When strontium in GaN is calculated with VASP (HSE06 on PBE+U geometries), the defect level (VBM = 0) is 1.078 eV, the log10 hole capture coefficient is -7.83 cm³/s, the DLTS peak temperature Tm is 505 K and the radiative Cn is 0.0958 10⁻¹³ cm³/s.

We ran rVV10 on an atomically thin sheet of NbSnSeS3 [Pm, no. 6] (1 layer) (remark: doubtful: it includes the strain energy of another functional's geometry) and found that its energy of cleavage is 0.37 J/m².

We ran PBEsol+DMFT at 600 K with J = 0.6 eV and a fixed double counting, paramagnetic on CaFeNiAs2 [I-4m2, no. 119] (j: 0.6, double counting: fixed, kelvin: 600) and found that its paramagnetic DMFT band gap is 0.0 eV, its DMFT mass enhancement is 2.0, its linear specific-heat coefficient γ (DMFT, per f.u.) is 30.4 mJ/(mol K²), its largest persistent on-site moment along one axis in the paramagnetic DMFT solution is 1.0 Bohr magnetons and its largest equal-time local moment along one axis in DMFT is 1.88 Bohr magnetons.

When NaPF6 [Fm-3m, no. 225] is calculated with r2SCAN, the separation between the STH level and the top of the valence band is 5.49 eV and the self-trapped hole (STH) binding energy is 1.87 eV.

When ordered In0.5Al0.5Sb [P-4m2, no. 115] is calculated with PBEsol (remark: without LO-TO splitting), the highest-frequency Γ mode without LO–TO splitting is 308 cm-1.

When TlInSe2 [R-3m] is calculated with r2SCAN, the electronic contribution to the dielectric constant is 10.80, the minimum optical vibrational frequency is 40 cm-1, the highest zone-centre vibrational frequency including the LO shift is 200 cm-1, the highest principal index of refraction is 3.59 and the ⟨Z*⟩(In) is 4.28 e.

When LaPdPb [P-62m, no. 189] is calculated with r2SCAN, the G is 35 GPa and the Young's modulus of elasticity is 93 GPa.

We ran r2SCAN on CsFeI4 [I-4, no. 82] and found that its net spin moment is 0.00 Bohr magnetons per atom.

We ran TPSS on Sr2PdS3 [Immm, no. 71] and found that its ΔEf is -1.51 eV per atom.

We ran r2SCAN+D4 on LaAsTe [Pnma, no. 62] and found that its ΔEf is -1.52 eV per atom.

We ran PBE on TiNbCN [P4/mmm, no. 123] and found that its ΔEf is -1.13 eV per atom.

We ran PET-OMat-S (machine-learned potential) on NiRuAl2 [P4/mmm, no. 123] and found that its ΔEf is -0.69 eV per atom.

We ran r2SCAN+rVV10 on VFe3Ni4 [Fmmm, no. 69] and found that its calculated energy gap is 0.00 eV.

We ran r2SCAN on K3Sc2V3O12 [Ia-3d, no. 230] and found that its crystallographic density Dx is 3.33 g/cm3, its energy above the convex hull of competing phases is 2 meV/atom and its cohesive energy is 5.81 eV per atom.

We ran PBEsol on NaMn2CrO6 [C2/c, no. 15] and found that its volume is 11.8 Å³ per atom.

We ran r2SCAN on NaMgPO4 [P21/c, no. 14] and found that its crystallographic density Dx is 2.44 g/cm3, its energy above the convex hull of competing phases is 23 meV/atom and its cohesive energy is 5.19 eV per atom.

We ran HSE06 on α-NaFeO2 and found that its crystallographic density Dx is 4.35 g/cm3. When NaFeO2 (phase not stated) is measured, the density is 4.05 g/cm³.

When AgInSe2 [R-3m] is calculated with HSE06, the calculated energy gap is 0.26 eV. In experiments on AgInSe2 (chalcopyrite, I-42d), the band gap is 1.24 eV.

When A15 Nb3Au is calculated with vdW-DF-C09, the D(E) averaged from about 0.2 eV below to about 0.2 eV above EF is 1.446 states/eV per atom.

When Li3PS4 [I-42m, no. 121] is calculated with r2SCANh, the calculated lowest direct bandgap is 3.98 eV, the crystallographic density Dx is 1.91 g/cm3 and the energy above the convex hull of competing phases is 10 meV/atom.

When CaHgOBr2 [P21/m, no. 11] is calculated with DD-r2SCANH with spin-orbit coupling, the DD-r2SCANH minimum direct gap minus fundamental gap is 0.00 eV.

We ran PET-OMAD-S (machine-learned potential) on elpasolite Cs2NaScF6 [Fm-3m] and found that its volume is 17.0 Å³ per atom.

We ran r2SCAN on BaBi2O6 [P-31m, no. 162] and found that its crystallographic density Dx is 6.87 g/cm3, its energy above the convex hull of competing phases is -19 meV/atom and its cohesive energy is 4.12 eV per atom.

When MoWGe2Si2 [P4mm] (1 + 1 superlattice) is calculated with PET-OMAD-S (machine-learned potential), the volume is 14.1 Å³ per atom.